DFT results

* thallium barium rhenium nitride (TlBa2ReN4) (#11): DFT-r2SCAN energy above the convex hull 0.0 meV per atom, E_coh 4.87 eV atom⁻¹, D_calc 7.45 g/cm3, ΔHf (incl. SOC) -0.738 eV atom⁻¹
* LiMg4Os2H13 (P63/mmc), Mg vacancy, site 4e at 0 0 0.15: r2SCAN with HSE06 band edges (remark: further charges may be stable) charge-state transition level (2+/0) referenced to the VBM 1.60 eV, charge-state transition level (2+/0) under the CBM 2.99 eV, charge-state transition level (0/2−) referenced to the VBM 2.65 eV, charge-state transition level (0/2−) under the CBM 1.94 eV
* iridium vanadium oxide (IrV3O9) (#15), iridium-on-vanadium antisite defect, 4e site (0, 0.47, 0.25): r2SCAN with HSE06 band edges (remark: further charges may be stable) charge-state transition level (0/−) referenced to the VBM 1.18 eV, charge-state transition level (0/−) under the CBM 0.49 eV, charge-state transition level (−/2−) referenced to the VBM 1.62 eV, charge-state transition level (−/2−) under the CBM 0.05 eV
* ScSr2SbO6(010) surface (#14), film thickness 11.4 Å: WC theoretical E_gap 2.39 eV
* yttrium ruthenium gallium boride (YRu2Ga2B) (#123): DFT-r2SCAN gallium electric field gradient (Vzz) -2.08 ×10²¹ V/m², asymmetry parameter of the electric field gradient at Ga 0.00, unsigned quadrupole coupling constant (QCC) of Ga 8.61 MHz, highest nuclear quadrupole resonance frequency of gallium 4.31 MHz, boron electric field gradient (Vzz) 1.59 ×10²¹ V/m², asymmetry parameter of the electric field gradient at B 0.00
* elpasolite LaLiCs2Br6: DFT-HSE06 theoretical minimum vertical gap between the valence and conduction bands 5.32 eV, theoretical SOC-corrected band gap 5.19 eV
* copper scandium indium nitride (CuSc2InN) (#123): DFT-PBEsol C33 155.9 GPa, C44 79.31 GPa, ωp (basal plane) 4.538 eV, (ρλ)_avg over directions 12.88 10⁻¹⁶ Ω m², product of resistivity and electron mean free path in the ab plane 12.36 10⁻¹⁶ Ω m², Hill-averaged Poisson ratio 0.256
* 1T-HfSe2, pressurized to 3 GPa: SCAN+rVV10 mean atomic volume 23.3 A^3/atom
* MnGe4Se5 (I4): DFT-HSE06 net spin moment 0.50 μB/atom
* sodium lead mercury chloride (Na2PbHgCl6) (#146): DFT-PBEsol static εr 12.4
* Mg2B (P-3m1): DFT-r2SCAN shear modulus G 45.3 GPa, Young modulus 112 GPa, Poisson ratio (ν) 0.23, D_calc 2.08 g/cm3, bulk modulus B 66.3 GPa, universal anisotropy index A^U 2.1
* Tb2CuS2O14Te2 (#2), at 600 kelvin: DFT-r2SCAN median free path ℓ of the phonons that carry heat 8.7 nm, median speed of heat-carrying phonons 2.4 km s⁻¹, median lifetime of heat-carrying phonons 3.5 ps
* Cu3AsTe4 (#31): DFT-PBEsol D_calc 6.232 g/cm3, mean nearest-neighbour distance 2.533 Å, cell parameter a 8.367 Å, lattice parameter b 7.161 Å, length of lattice vector c 6.902 Å, Te-site bond length averaged over the 4 nearest neighbours 2.564 Å
* cesium thallium uranium chloride (CsTl2UCl6) (#146): r2SCAN+U E_form -1.83 eV atom⁻¹
* ordered Cd0.6Zn0.4Se0.4Te0.6 (#160), sheared by +4.5% between the [1-100] and [0001] axes: DFT-r2SCAN directionally averaged hole effective mass (harmonic mean) 0.290 mₑ, energy difference ΔE with respect to the unstrained lattice 2.850 meV per atom, shear stress component 0.674 GPa
* barium calcium copper germanide (BaCaCuGe3) (#69): DFT-r2SCAN ε2 at 0.5 eV excluding the intraband (Drude) term 24, ε2 at 0.75 eV excluding the intraband (Drude) term 19, ε2 at 1 eV excluding the intraband (Drude) term 11, ε2 at 1.25 eV excluding the intraband (Drude) term 13, ε2 at 1.5 eV excluding the intraband (Drude) term 13, ε2 at 2 eV excluding the intraband (Drude) term 17
* lanthanum iron oxide (LaFeO3) (#167), 90° spiral spin structure: PBEsol+U net spin moment 0.00 μB/atom [experimental value: LaFeO3 (orthorhombic perovskite, Pnma): saturation moment per atom 0.0088 μB (single crystal, in a saturating field, weak ferromagnetic moment of canted antiferromagnet, bulk)]
* Cs2NaCaF6 (Fm-3m): DFT-r2SCAN ε2 at 0.5 eV excluding the intraband (Drude) term 2.9, ε2 at 0.75 eV excluding the intraband (Drude) term 0.50, ε2 at 1 eV excluding the intraband (Drude) term 0.42, ε2 at 1.25 eV excluding the intraband (Drude) term 0.03, ε2 at 1.5 eV excluding the intraband (Drude) term 0.01, ε2 at 2 eV excluding the intraband (Drude) term 0.00
* strontium lanthanum tin oxide (SrLa2SnO) (#123): r2SCAN+rVV10 unscreened Drude plasma energy 4.05 eV, lowest unscreened intraband plasma energy over electric-field directions 3.98 eV, αs (opaque sample) 50 %, daylight transmittance of a 10 nm film 34 %, energy width ΔE of the hyperbolic window 0.00 eV
* Li4FeNbO6 (C2): r2SCAN+U splitting between the top valence band and the next same-spin band 0.03 eV
* Sr3Ca2Ga2 (C2/m): DFT-r2SCAN μ0M 0.009 T, spin polarization ratio at the Fermi level -28 %
* NaMg3H2P3O12 (#15): DFT-r2SCAN energy above the convex hull 0.0 meV per atom, E_coh 5.15 eV atom⁻¹, D_calc 3.02 g/cm3
* Bi6CoO8(SO4)2 (C2): r2SCAN+U C44 28.8 GPa, C55 35.6 GPa, C66 19.2 GPa, C15 3.0 GPa, C25 -2.7 GPa, C35 -1.7 GPa
* zirconium rhodium phosphide (ZrRhP) (#62), (210) face, P-terminated, with Zr beneath: DFT-r2SCAN outward shift δz of outer P atoms with respect to mid-slab -0.01 Å